Calculated properties

compound  symmetry  functional  remark  result
RbOsO3  R-3m  DFT-r2SCAN  -  net magnetic moment 0.00 μB per formula unit
Cs2NiO2  I4/mmm  r²SCAN+rVV10  -  net moment 0.00 μB/formula unit
Sc2HfN  C2221  DFT-r2SCAN  the magnetic order is undecided  total spin moment 1.51 μB/formula unit
RbK4AlO4  Pmmn  DFT-r2SCAN  -  total spin moment 0.00 μB/formula unit
RuOs2Te6  Pbca  r²SCAN+rVV10  -  total spin moment per formula unit 0.00 μB
SiCO4  P2/c  r²SCAN+rVV10  -  total spin moment 0.00 μB per formula unit
In2CuMnS4  Amm2  DFT-PBEsol  another spin order may be lower  magnetic moment 4.15 μB/formula unit
ScTi10As12  P3m1  DFT-r2SCAN  -  total magnetic moment 0.00 μB per formula unit
In2TaO5  Cc  DFT-r2SCAN  -  magnetic moment 0.00 μB/formula unit
Ba2CaB6O12  R-3  r²SCAN+rVV10  -  magnetic moment per formula unit 0.00 μB
CdZnSi2P4  Pc  DFT-r2SCAN  -  magnetic moment 0.00 μB per formula unit
MnAl  Pm-3m  DFT-r2SCAN  another spin order may be lower  net magnetic moment 3.32 μB per formula unit
Ca2CoIrO6  P2_1/c  DFT-r2SCAN  -  magnetic moment per formula unit 0.00 μB
NbCo2Te3  P2_1/m  DFT (LDA)  other calculations of this phase find no net moment  net magnetic moment 1.78 μB/formula unit
Cu3Ag  P4/nmm  DFT-r2SCAN  -  total spin moment per formula unit 0.00 μB
GdNb2Al4  I4/mmm  PBEsol+SOC  another spin order may be lower  net magnetic moment 7.18 μB/formula unit